- rhombohedral Ca₃Pd₈Pt (No. 166): r2SCAN reflectivity (450 nm) 52 %, reflectivity (550 nm) 61 %, reflectivity (633 nm) 64 %, reflectivity (650 nm) 63 %
- tetragonal LaIrGeO (No. 129): r2SCAN reflectivity (450 nm) 38 %, reflectivity (550 nm) 43 %, reflectivity (633 nm) 47 %, reflectivity (650 nm) 46 %
- tetragonal Sr₂MgNi₃Ge₄ (No. 115): r2SCAN reflectivity (450 nm) 34 %, reflectivity (550 nm) 48 %, reflectivity (633 nm) 58 %, reflectivity (650 nm) 58 %
- tetragonal YCu₄Ge₂ (No. 136): r2SCAN reflectivity (450 nm) 48 %, reflectivity (550 nm) 52 %, reflectivity (633 nm) 51 %, reflectivity (650 nm) 52 %
- orthorhombic Sc₂HfNi (No. 63): r2SCAN reflectivity (450 nm) 50 %, reflectivity (550 nm) 51 %, reflectivity (633 nm) 52 %, reflectivity (650 nm) 53 %
- tetragonal RhPdCu₆ (No. 123): r2SCAN reflectivity (450 nm) 56 %, reflectivity (550 nm) 60 %, reflectivity (633 nm) 63 %, reflectivity (650 nm) 64 %
- PtSn2 (Pnnm): r2SCAN reflectivity (450 nm) 54 %, reflectivity (550 nm) 44 %, reflectivity (633 nm) 46 %, reflectivity (650 nm) 47 %
- monoclinic Ta₂Te₃ (No. 12): r2SCAN+rVV10 reflectivity (450 nm) 35 %, reflectivity (550 nm) 40 %, reflectivity (633 nm) 41 %, reflectivity (650 nm) 40 %